{"formula": "HfV", "sg": "Pm-3m, #221", "xc": "MS2", "remark": "another spin order may be lower", "total magnetic moment [μB/formula unit]": 2.85}
{"formula": "ThCr2Si2-type RbCo2Se2", "xc": "r2SCAN", "remark": "other calculations of this phase find no net moment", "magnetic moment per formula unit [μB]": 4.96}
{"formula": "W2FeCoP2", "sg": "Pmc21", "xc": "PBE", "magnetic moment [μB/formula unit]": 0.00}
{"formula": "HfZrV2Te8", "sg": "P2/m", "xc": "LDA", "total magnetic moment per formula unit [Bohr magnetons]": 0.00}
{"formula": "CuPd3O4", "sg": "P2/m", "xc": "r2SCAN+U", "total magnetic moment per formula unit [Bohr magnetons]": 0.00}
{"formula": "Mn3Ge", "sg": "Pm-3m, #221", "xc": "PBE", "remark": "other calculations of this phase find no net moment", "net moment per formula unit [μB]": 5.28}
{"formula": "L10 titanium aluminide", "xc": "LDA", "magnetic moment [μB per formula unit]": 0.00}
{"formula": "Cu2FeI4", "sg": "I-42m, #121", "xc": "LDA", "magnetic moment per formula unit [μB]": 0.00}